First-principles data

At the DFT-HSE06 level, AlBiO3 (C2/m) shows a cell volume of 243.8 Å³, a number of atoms in the cell of 20 and a volume per atom of 12.19 Å³.

At the MACE-MPA-0 (a learned potential that was trained on PBE), at its own relaxed structure and not DFT's level, Cr3Si-type Nb3Al shows a cell volume (8 atoms) of 141.1 Å³ and a volume per atom of 17.64 Å³.

At the r2SCAN+U level, CsTl2UCl6 (R3) shows a cell volume (hexagonal axes, 30 atoms) of 1146 Å³.

At the MACE-MPA-0 (machine-learned potential) level, Cd5ZnO6 (P-3m1) shows a cell volume of 155.8 Å³ and a number of atoms in the cell of 12.

At the PET-OMat-S (machine-learned potential) level, ZnSnN2 (R3m) shows a cell volume (hexagonal axes, Z = 3) of 168.5 Å³.

At the DFT-r2SCAN level, CaVSiO5 (P2_1/c) shows a cell volume (Z = 4) of 361.3 Å³.

According to DFT-r2SCAN, Li5Mo7N12 (Pm) has a cell volume (24 atoms) of 224.4 Å³ and a volume per atom of 9.350 Å³.

According to DFT-r2SCAN, Li5CoN4 (P4/m) has a cell volume of 77.10 Å³, a number of formula units Z of 1 and a volume per atom of 7.710 Å³.

At the DFT (LDA) level, antifluorite Mg2Sn shows a cell volume (Z = 4) of 296.4 Å³ and a volume per atom of 24.70 Å³.

According to OFR2, antiperovskite Ca3SnO (Pm-3m) has a cell volume of 109.5 Å³, a number of formula units Z of 1 and a volume per atom of 21.89 Å³.

At the DFT-r2SCAN level, Mn4Pd5Sn4 (P-4m2) shows a cell volume (13 atoms) of 244.0 Å³.

At the rev-vdW-DF2 level, W4Te3 (R-3m) shows a cell volume (hexagonal axes) of 843.1 Å³ and a number of formula units Z of 6.

According to DFT-r2SCAN, CuAlTeSe (I2_12_12_1) has a cell volume (Z = 4) of 390.1 Å³.

According to DFT-r2SCAN, BaSrAl4O8 (P1) has a cell volume of 201.2 Å³ and a number of formula units Z of 1.

According to DFT-PBEsol, NaLuTe2 (P6_3/mmc) has a cell volume (Z = 2) of 241.5 Å³ and a volume per atom of 30.19 Å³.

At the DFT-r2SCAN level, Ba5SiO4Cl6 (C2/c) shows a cell volume (64 atoms) of 1598 Å³.

At the DFT-PBEsol level, In4BiSb2Se (I-42m) shows a cell volume (Z = 2) of 563.4 Å³.

According to r2SCAN+rVV10, WI4Cl2 (P-1) has a cell volume of 228.0 Å³, a number of formula units Z of 1 and a volume per atom of 32.57 Å³.

At the DFT-r2SCAN level, PdCu3InBi (P-6m2) shows a cell volume of 102.5 Å³, a number of formula units Z of 1 and a volume per atom of 17.08 Å³.

At the r2SCAN+rVV10 level, cubic BaF2 (Fm-3m) shows a cell volume (12 atoms) of 234.0 Å³.

According to DFT-PBEsol, AlH2F (P4/mmm) has a cell volume of 42.25 Å³ and a number of formula units Z of 1.

According to DFT-r2SCAN, Ta4Ti2C3 (P31m) has a cell volume of 121.8 Å³ and a number of atoms in the cell of 9.

At the DFT-r2SCAN level, ZrF2 (P-1) shows a cell volume of 248.2 Å³ and a number of formula units Z of 6.

According to r2SCAN+U+rVV10, InF3 (R-3c) has a cell volume (hexagonal axes) of 335.0 Å³ and a number of atoms in the cell of 24.